Simulation summary

compound; space group; system; functional; remark; result
L12 ZrRh₃; -; -; r2SCAN meta-GGA; -; "density 10.94 g/cm³; energy above competing phases -113 meV/atom; cohesive energy 6.22 eV/atom; states at Fermi level 0.81 per eV per atom"
IrV₃O₈; Pmmm; -; r2SCAN+U; -; volume 10.1 Å³ per atom
monoclinic Sr₂CaWO₆; -; substitutional promethium on the calcium site, at the defect's most favorable μ limit; r2SCAN with HSE06 band edges; further charges may be stable; formation energy with Fermi level at valence band top (charge +1) -3.61 eV
C₁₄H₁₇BrN₂; P2₁; -; r2SCAN+rVV10 shifted to the HSE06 gap; -; "refractive index at long wavelengths 1.74; electronic permittivity 3.03; refractive index at 589 nm 1.78; birefringence at long wavelengths 0.155; birefringence at 589 nm 0.172; Abbe number 27"
Ba₂AuO₃; Cmcm; -; r2SCAN meta-GGA; -; distance to the next valence band 0.00 eV
ZnBeSe₂; Pmc2₁; -; r2SCAN meta-GGA; -; "largest longitudinal e 0.12 C/m²; largest longitudinal d 0.9 pC/N; largest shear d 0.9 pC/N; size of hydrostatic d 0.5 pC/N; largest longitudinal g 11.2 mV m/N; largest thickness coupling k2 0.1 %"
ZnMnSnO₄; P4₁22; -; r2SCAN+U; -; "quadrupole coupling size (Mn) 7.88 MHz; highest NQR line (Mn) 2.34 MHz; field gradient Vzz (Sn) -0.22 ×10²¹ V/m²; field gradient's asymmetry (Sn) 0.91"
Te (tellurium); R3̄; at a pressure of 1.5 GPa; DFT (PBEsol); -; lowest optical phonon at the zone centre (negative if imaginary) 67.24 cm⁻¹
Cs2NaAlF6; Fm-3m; -; HSE06 hybrid DFT; without LO-TO splitting; highest zone-center phonon 524 cm⁻¹
Sr₂SnIrO₆; C2/m; -; r2SCAN meta-GGA; -; bulk modulus 172 GPa
zinc-blende beryllium telluride; -; -; BLYP; -; formation energy -0.46 eV per atom
Sn3Si5; P-4m2; Al substituting for Sn (site 2 of 2), 1 in 12; MS2; doubtful: it includes the strain energy of another functional's geometry; substitution energy 0.03 eV
Ta2NbCN2; Pm; -; r2SCAN meta-GGA; -; "shortest distance from Ta to its first shell of neighbours 2.030 Å; longest distance from Ta to its first shell of neighbours 2.186 Å"
Ba₂GaSbO₆; Fm3̄m; -; r2SCAN meta-GGA; -; electron effective mass 0.17 electron masses
PdSe₂/PtSSe van der Waals heterostructure; -; -; HSE06 with r2SCAN's spin-orbit shift; -; "calculated lower sheet's gap 2.111 eV; calculated upper sheet's gap 2.252 eV"
C₅H₆N₂O₄; P1̄; -; r2SCAN+rVV10; -; "electron density of states mass 4.9 m_e; effective density of conduction states at 300 K 2.7e+20 per cm³; distance to the next conduction band 0.07 eV; hole mass 29 m_e; hole density of states mass 16 m_e; effective density of valence states at 300 K 1.6e+21 per cm³"